Calculated properties

At the golden-rule ionisation rates on PBE orbitals with energies matched to HSE06 level, a 0.7-micrometre layer of AlP containing 1 × 10¹⁵ dopant atoms per cubic centimetre shows a threshold energy for electron-initiated impact ionization of 4.06 eV.